Q: What does r²SCAN give for HfTiInN (P-3m1, trigonal)?
A: The absorption cross section per unit volume of a small sphere in water from 400 to 700 nm is 14 μm²/μm³ and the absorption cross section per unit volume of a small sphere in water from 700 to 1350 nm is 4.7 μm²/μm³.

Task: estimate the r²SCAN result for La2Pd4Zn3Sn (P-4m2).
Answer: absorption cross section per unit volume of a small sphere in water from 400 to 700 nm 25 μm²/μm³ and absorption cross section per unit volume of a small sphere in water from 700 to 1350 nm 5.1 μm²/μm³

Q: What does r2SCAN+rVV10 give for SrAgSb (P-62m, hexagonal)?
A: The absorption cross section per unit volume of a small sphere in water from 400 to 700 nm is 8.9 μm²/μm³ and the absorption cross section per unit volume of a small sphere in water from 700 to 1350 nm is 1.4 μm²/μm³.

Q: What does r²SCAN give for TbNi2B2C (I4/mmm, tetragonal)?
A: The absorption cross section per unit volume of a small sphere in water from 400 to 700 nm is 17 μm²/μm³ and the absorption cross section per unit volume of a small sphere in water from 700 to 1350 nm is 7.3 μm²/μm³.

Q: What does r²SCAN give for AgCu2GeSe4 (I-42m)?
A: The absorption cross section per unit volume of a small sphere in water from 400 to 700 nm is 10 μm²/μm³ and the absorption cross section per unit volume of a small sphere in water from 700 to 1350 nm is 13 μm²/μm³.

Q: What does r²SCAN give for CaLaY2 (R3m)?
A: The absorption cross section per unit volume of a small sphere in water from 400 to 700 nm is 22 μm²/μm³ and the absorption cross section per unit volume of a small sphere in water from 700 to 1350 nm is 5.3 μm²/μm³.

Q: What does r²SCAN give for WAl2 (Cmcm, orthorhombic)?
A: The absorption cross section per unit volume of a small sphere in water from 400 to 700 nm is 8.0 μm²/μm³ and the absorption cross section per unit volume of a small sphere in water from 700 to 1350 nm is 3.5 μm²/μm³.

Task: estimate the r2SCAN+rVV10 result for La4ZrN4 (R-3m, rhombohedral).
Answer: absorption cross section per unit volume of a small sphere in water from 400 to 700 nm 20 μm²/μm³ and absorption cross section per unit volume of a small sphere in water from 700 to 1350 nm 15 μm²/μm³

Task: estimate the r²SCAN result for La2Pd5Zn2 (P4/mmm, tetragonal).
Answer: absorption cross section per unit volume of a small sphere in water from 400 to 700 nm 17 μm²/μm³ and absorption cross section per unit volume of a small sphere in water from 700 to 1350 nm 6.4 μm²/μm³

Q: What does r²SCAN give for Hf2RuZn (P4/mmm, tetragonal)?
A: The absorption cross section per unit volume of a small sphere in water from 400 to 700 nm is 12 μm²/μm³ and the absorption cross section per unit volume of a small sphere in water from 700 to 1350 nm is 3.5 μm²/μm³.

Task: estimate the r²SCAN result for VFeNiAl (F-43m, cubic).
Answer: absorption cross section per unit volume of a small sphere in water from 400 to 700 nm 7.7 μm²/μm³ and absorption cross section per unit volume of a small sphere in water from 700 to 1350 nm 2.5 μm²/μm³

Task: estimate the r²SCAN result for LiBaAgAs2 (I-4m2).
Answer: absorption cross section per unit volume of a small sphere in water from 400 to 700 nm 11 μm²/μm³ and absorption cross section per unit volume of a small sphere in water from 700 to 1350 nm 2.9 μm²/μm³